DFT results

crystal & symmetry & method & E_above_hull [meV per atom] & cohesive energy [eV atom⁻¹] & electronic density of states at the Fermi level N(E_F) [per eV per atom] & Sommerfeld parameter γ from the bare DOS at E_F [mJ/(mol K²)] & theoretical density [g/cm³] & ΔH_f (incl. SOC) [eV atom⁻¹] \\
\hline
TiAuIn & P63/mmc & DFT (r2SCAN) & 46 & 3.84 & 0.42 & 2.97 & 10.58 & -0.363 \\